Computed values

Calculations on MgCdSn2O4 (P4mm, no. 99) with LDA yield a unit cell volume of 108.4 Å³ and a number of formula units Z of 1.
With r2SCAN+rVV10, we obtain for Mn2Al3Si3O11(OH)3 (P2_1/m, no. 11) a unit cell volume (50 atoms) of 450.0 Å³.
With r²SCAN, we obtain for Ta6W3Mo (P21/m) a volume of the unit cell of 340.0 Å³ and a number of atoms in the cell of 20.
Calculations on Zr2SiGeO8 (I-4, no. 82) with PET-MAD-S 1.6 (machine-learned potential) yield a volume of the unit cell of 243.9 Å³, a number of atoms in the cell of 24 and a volume per atom of 10.16 Å³.
Calculations on Ga2AlN2Sb (P3m1, no. 156) with PBEsol yield a volume of the conventional unit cell (Z = 2) of 188.8 Å³.
Calculations on CaSi2 (Fm-3m, no. 225) with r²SCAN yield a cell volume (Z = 4) of 290.5 Å³ and a volume per atom of 24.21 Å³.
Calculations on Rh3Al (I4/mmm, no. 139) with PET-OMAD-S (machine-learned potential) yield a volume of the unit cell (Z = 2) of 107.4 Å³.
With SevenNet-0 (machine-learned potential), we obtain for Zr3TaCr8 (R3m, no. 160) a cell volume V (hexagonal axes, Z = 3) of 535.9 Å³ and a volume per atom of 14.89 Å³.